First-principles data

crystal	space group	functional	result
RbScO2	P63/mmc	DFT-PBEsol	volume of the conventional unit cell 115.2 Å³; number of formula units Z 2
Mn₂Rh₂SbBi₃	Pm	MACE-MPA-0 (machine-learned potential)	volume of the conventional unit cell 175.7 Å³; number of atoms in the cell 8
lanthanum manganese cobalt germanide (La₄Mn₇CoGe₄)	R3m	PET-OMat-S (machine-learned potential)	cell volume V (hexagonal axes, Z = 3) 933.4 Å³; volume per atom 19.44 Å³
NaLiGe2Ta2O10	C2	DFT (LDA)	unit cell volume (32 atoms) 383.0 Å³; volume per atom 11.97 Å³
GeTiO₄	I4₁md	rigid-ion Morse (force field)	unit cell volume (Z = 4) 238.3 Å³; volume per atom 9.927 Å³
lead zirconium sulfide (Pb₃ZrS₂)	P3̄m1	DFT-r2SCAN	volume of the conventional unit cell (6 atoms) 164.8 Å³
La-Zn-Al compound La₂Zn₅Al	Cmcm	r²SCAN+rVV10	unit cell volume 662.1 Å³; number of atoms in the cell 32
SnSi₃As₄S₄	P1	rev-vdW-DF2	unit cell volume 289.2 Å³; number of formula units Z 1
Se	C2/m	optB88-vdW	conventional cell volume 146.8 Å³; number of atoms in the cell 6
BiScO4	P2/c	DFT-HSE06	unit cell volume (12 atoms) 150.0 Å³
CaAuF6	P-1	DFT-r2SCAN	cell volume (Z = 1) 112.5 Å³; volume per atom 14.06 Å³
B₂NP	R3m	DFT-r2SCAN	unit cell volume (hexagonal axes) 210.1 Å³; number of atoms in the cell 24
VSbO₄Se	P2₁	r²SCAN+U+rVV10	volume of the unit cell 980.0 Å³; number of atoms in the cell 70
Cd-Zn-Ga compound CdZnGa₆	P4/mmm	DFT-r2SCAN	unit cell volume 144.3 Å³; number of formula units Z 1
YCuIn	P-62m	DFT-PBE	unit cell volume 191.9 Å³; number of atoms in the cell 9; volume per atom 21.32 Å³
Co-Cu-Al compound Co₂CuAl₃	Cmmm	mBEEF	volume of the unit cell 139.8 Å³; number of atoms in the cell 12; volume per atom 11.65 Å³